r2SCAN gives Ru2RhAl (space group P2/m) a formation energy of -0.24 eV/atom.

rVV10 predicts that NbSeTa (space group #99) has a formation energy of -0.44 eV/atom.

r2SCAN predicts that NTa₄ (space group #109) has a formation energy of -0.60 eV/atom.

HSEsol predicts that pyrochlore Hf₂La₂O₇ (space group #227) has a formation energy of -3.77 eV/atom.

PBEsol gives NaLuTe2 (space group R-3m) a formation energy of -1.24 eV/atom.

LDA predicts that B₂CPt₂Y (space group #139) (remark: doubtful: it includes the strain energy of another functional's geometry) has a formation energy of -0.64 eV/atom.

r2SCAN predicts that Co₃FeV₁₂ (space group #47) has a formation energy of -0.14 eV/atom.

In experiments on NTi (Fm-3m), the formation enthalpy is -337.86 kJ/mol (298 K). r2SCAN predicts that NTi (space group #187) has a formation energy of -1.64 eV/atom.

r2SCAN gives As₂CaIrRh (space group #119) a formation energy of -0.74 eV/atom.

r²SCAN+rVV10 gives SiHTe (space group C2/m) a formation energy of 0.00 eV/atom.

RPA@r²SCAN predicts that NbRu₂Zn (space group #225) has a formation energy of -0.29 eV/atom.

r2SCAN predicts that Ge₆La₁₅RbTe₁₂ (space group #162) has a formation energy of -1.50 eV/atom.